First-principles data

Sr4Bi3F17 (P1) by DFT (r2SCAN) -> electron occupation of the 6s subshell per bismuth atom 1.9, occupied Bi 6s band center relative to the valence band maximum -6.95 eV, electron occupation of the 6p subshell per bismuth atom 0.9, occupied Bi 6p band center relative to the valence band maximum -4.03 eV, electron occupation of the 2p subshell per fluorine atom 5.7, occupied F 2p band center relative to the valence band maximum -2.51 eV
holmium copper germanide (HoCuGe) (P63mc) by DFT (r2SCAN) -> electron occupation of the 4p subshell per germanium atom 3.4, DOS-weighted average of E − EF over occupied Ge 4p states -2.99 eV
RbLiS (P4/nmm) by DFT (r2SCAN) -> electron occupation of the 4p subshell per rubidium atom 6.0, occupied Rb 4p band center relative to the valence band maximum -10.74 eV, electron occupation of the 3p subshell per sulfur atom 5.4, occupied S 3p band center relative to the valence band maximum -0.91 eV
rubidium magnesium plutonium oxide (Rb2MgPu3O12) (P-1) by r2SCAN+U -> electron occupation of the 2p subshell per oxygen atom 4.5, occupied O 2p band center relative to the valence band maximum -2.69 eV
Ag6Au3In2 (C2/m) by DFT (r2SCAN) -> electron occupation of the 5p subshell per indium atom 2.6, DOS-weighted average of E − EF over occupied In 5p states -3.64 eV
intermetallic La2PdAg (Amm2) by DFT (r2SCAN) -> electron occupation of the 5d subshell per lanthanum atom 2.1, DOS-weighted average of E − EF over occupied La 5d states -1.80 eV, electron occupation of the 4f subshell per lanthanum atom 0.1, DOS-weighted average of E − EF over occupied La 4f states -1.89 eV, electron occupation of the 4d subshell per palladium atom 9.3, DOS-weighted average of E − EF over occupied Pd 4d states -3.17 eV
intermetallic YScCu4 (F-43m) by DFT (r2SCAN) -> electron occupation of the 4d subshell per yttrium atom 2.5, DOS-weighted average of E − EF over occupied Y 4d states -2.32 eV, electron occupation of the 3d subshell per scandium atom 1.8, DOS-weighted average of E − EF over occupied Sc 3d states -1.86 eV, electron occupation of the 3d subshell per copper atom 9.7, DOS-weighted average of E − EF over occupied Cu 3d states -3.21 eV
lanthanum gallium oxide (La2Ga4O9) (Pbam) by DFT (r2SCAN) -> electron occupation of the 5d subshell per lanthanum atom 1.1, occupied La 5d band center relative to the valence band maximum -2.49 eV, electron occupation of the 4f subshell per lanthanum atom 0.2, occupied La 4f band center relative to the valence band maximum -1.58 eV, electron occupation of the 4s subshell per gallium atom 0.5, occupied Ga 4s band center relative to the valence band maximum -5.43 eV
SrCu2 (P6/mmm) by DFT (r2SCAN) -> electron occupation of the 3d subshell per copper atom 9.9, DOS-weighted average of E − EF over occupied Cu 3d states -2.97 eV
K6HBr5 (C2/m) by r2SCAN+rVV10 -> electron occupation of the 3p subshell per potassium atom 6.0, occupied K 3p band center relative to the valence band maximum -12.81 eV, electron occupation of the 1s subshell per hydrogen atom 1.6, occupied H 1s band center relative to the valence band maximum -0.03 eV, electron occupation of the 4p subshell per bromine atom 5.8, occupied Br 4p band center relative to the valence band maximum -1.89 eV
barium silver tungsten oxide (BaAgW2O8) (P-1) by DFT (r2SCAN) -> electron occupation of the 4d subshell per silver atom 9.4, occupied Ag 4d band center relative to the valence band maximum -3.32 eV, electron occupation of the 5p subshell per barium atom 5.9, occupied Ba 5p band center relative to the valence band maximum -11.18 eV, electron occupation of the 5d subshell per tungsten atom 3.1, occupied W 5d band center relative to the valence band maximum -4.80 eV
La4O4ICl3 (P4mm) by r2SCAN+rVV10 -> electron occupation of the 5p subshell per iodine atom 5.3, occupied I 5p band center relative to the valence band maximum -1.14 eV, electron occupation of the 3p subshell per chlorine atom 5.4, occupied Cl 3p band center relative to the valence band maximum -2.30 eV
Ca2CmNbO6 (Pc) by DFT (r2SCAN) -> occupation number n_6d per Cm atom 1.2, centroid of the occupied Cm 6d PDOS (VBM set to zero) -2.81 eV, occupation number n_5f per Cm atom 7.1, centroid of the occupied Cm 5f PDOS (VBM set to zero) -0.68 eV, electron occupation of the 4d subshell per niobium atom 2.5, occupied Nb 4d band center relative to the valence band maximum -3.81 eV
cerium silver manganese fluoride (CeAgMnF6) (P-31c) by r2SCAN+U -> electron occupation of the 4d subshell per silver atom 10, occupied Ag 4d band center relative to the valence band maximum -2.24 eV, electron occupation of the 5d subshell per cerium atom 0.9, occupied Ce 5d band center relative to the valence band maximum -6.09 eV, electron occupation of the 4f subshell per cerium atom 1.2, occupied Ce 4f band center relative to the valence band maximum -0.38 eV
intermetallic Sr3RhAu (P21/c) by DFT (r2SCAN) -> electron occupation of the 4d subshell per rhodium atom 9.0, DOS-weighted average of E − EF over occupied Rh 4d states -1.49 eV, electron occupation of the 5d subshell per gold atom 9.9, DOS-weighted average of E − EF over occupied Au 5d states -4.66 eV
lithium yttrium actinium sulfide (LiYAc2S5) (Cmc21) by DFT (r2SCAN) -> electron occupation of the 4d subshell per yttrium atom 1.7, electron occupation of the 6d subshell per actinium atom 1.8, electron occupation of the 5f subshell per actinium atom 0.5, occupied Ac 5f band center relative to the valence band maximum -3.00 eV, electron occupation of the 3p subshell per sulfur atom 4.7, occupied S 3p band center relative to the valence band maximum -1.83 eV
lanthanum scandium iridium arsenide (La2ScIr4As3) (P-4m2) by DFT (r2SCAN) -> electron occupation of the 5d subshell per lanthanum atom 2.2, DOS-weighted average of E − EF over occupied La 5d states -3.04 eV, electron occupation of the 4f subshell per lanthanum atom 0.2, DOS-weighted average of E − EF over occupied La 4f states -2.07 eV, electron occupation of the 3d subshell per scandium atom 1.9, DOS-weighted average of E − EF over occupied Sc 3d states -2.76 eV
potassium molybdenum hydride (K2MoH7) (C2/c) by DFT (r2SCAN) -> electron occupation of the 3p subshell per potassium atom 6.0, occupied K 3p band center relative to the valence band maximum -14.46 eV, electron occupation of the 4d subshell per molybdenum atom 5.3, occupied Mo 4d band center relative to the valence band maximum -3.19 eV, electron occupation of the 1s subshell per hydrogen atom 1.2, occupied H 1s band center relative to the valence band maximum -3.76 eV
intermetallic YPtIn6 (P4/mmm) by DFT (r2SCAN) -> electron occupation of the 5p subshell per indium atom 2.1, DOS-weighted average of E − EF over occupied In 5p states -3.71 eV
Al3Au2RhZr2Hf (Amm2) by DFT (r2SCAN) -> electron occupation of the 5d subshell per hafnium atom 2.9, DOS-weighted average of E − EF over occupied Hf 5d states -2.38 eV, electron occupation of the 4d subshell per zirconium atom 3.0, DOS-weighted average of E − EF over occupied Zr 4d states -2.12 eV, electron occupation of the 4d subshell per rhodium atom 8.4, DOS-weighted average of E − EF over occupied Rh 4d states -3.09 eV
calcium cobalt copper germanide (CaCoCuGe2) (I-4m2) by DFT (r2SCAN) -> electron occupation of the 4p subshell per germanium atom 3.5, DOS-weighted average of E − EF over occupied Ge 4p states -3.21 eV
Ta2P3Se8 (Pbam) by r2SCAN+rVV10 -> electron occupation of the 5d subshell per tantalum atom 3.8, electron occupation of the 3p subshell per phosphorus atom 3.1, electron occupation of the 4p subshell per selenium atom 4.2, DOS-weighted average of E − EF over occupied Se 4p states -3.35 eV
intermetallic La4Pd3Cu (Pmm2) by DFT (r2SCAN) -> electron occupation of the 5d subshell per lanthanum atom 2.1, DOS-weighted average of E − EF over occupied La 5d states -2.03 eV, electron occupation of the 4f subshell per lanthanum atom 0.2, DOS-weighted average of E − EF over occupied La 4f states -2.10 eV, electron occupation of the 4d subshell per palladium atom 9.2, DOS-weighted average of E − EF over occupied Pd 4d states -3.41 eV
La3MgIn (Cmcm) by DFT (r2SCAN) -> electron occupation of the 5d subshell per lanthanum atom 2.4, DOS-weighted average of E − EF over occupied La 5d states -1.19 eV, electron occupation of the 4f subshell per lanthanum atom 0.1, DOS-weighted average of E − EF over occupied La 4f states -0.74 eV, electron occupation of the 5s subshell per indium atom 1.2, DOS-weighted average of E − EF over occupied In 5s states -5.34 eV
IrPdPt (C2/m) by DFT (r2SCAN) -> electron occupation of the 5d subshell per iridium atom 7.8, DOS-weighted average of E − EF over occupied Ir 5d states -3.40 eV, electron occupation of the 4d subshell per palladium atom 9.2, DOS-weighted average of E − EF over occupied Pd 4d states -3.14 eV, electron occupation of the 5d subshell per platinum atom 8.9, DOS-weighted average of E − EF over occupied Pt 5d states -3.75 eV
GaAl (C2/m) by DFT (r2SCAN) -> electron occupation of the 4s subshell per gallium atom 1.2, DOS-weighted average of E − EF over occupied Ga 4s states -5.60 eV, electron occupation of the 4p subshell per gallium atom 2.0, DOS-weighted average of E − EF over occupied Ga 4p states -4.60 eV, electron occupation of the 3p subshell per aluminum atom 1.9, DOS-weighted average of E − EF over occupied Al 3p states -4.83 eV
Ba3Pd20O40 (Cm) by DFT (r2SCAN) -> electron occupation of the 5p subshell per barium atom 5.9, DOS-weighted average of E − EF over occupied Ba 5p states -12.49 eV, electron occupation of the 4d subshell per palladium atom 7.9, DOS-weighted average of E − EF over occupied Pd 4d states -4.64 eV, electron occupation of the 2p subshell per oxygen atom 4.8, DOS-weighted average of E − EF over occupied O 2p states -4.55 eV
hafnium niobium germanide (Hf2Nb3Ge4) (Pnma) by DFT (r2SCAN) -> electron occupation of the 4p subshell per germanium atom 2.9, DOS-weighted average of E − EF over occupied Ge 4p states -3.84 eV
intermetallic Ca6MgZn2 (Immm) by DFT (r2SCAN) -> electron occupation of the 3d subshell per zinc atom 10, DOS-weighted average of E − EF over occupied Zn 3d states -7.28 eV
titanium gold hydride (Ti3AuH3) (Pm-3n) by DFT (r2SCAN) -> electron occupation of the 3d subshell per titanium atom 3.0, DOS-weighted average of E − EF over occupied Ti 3d states -2.08 eV, electron occupation of the 5d subshell per gold atom 9.5, DOS-weighted average of E − EF over occupied Au 5d states -5.02 eV, electron occupation of the 1s subshell per hydrogen atom 1.2, DOS-weighted average of E − EF over occupied H 1s states -6.62 eV
intermetallic CaIrIn2Al2 (Pmma) by DFT (r2SCAN) -> electron occupation of the 3p subshell per aluminum atom 2.2, DOS-weighted average of E − EF over occupied Al 3p states -3.81 eV
SrLaNiTaO6 (Cm) by r2SCAN+U -> electron occupation of the 5d subshell per tantalum atom 2.4, occupied Ta 5d band center relative to the valence band maximum -4.70 eV, electron occupation of the 2p subshell per oxygen atom 5.0, occupied O 2p band center relative to the valence band maximum -3.08 eV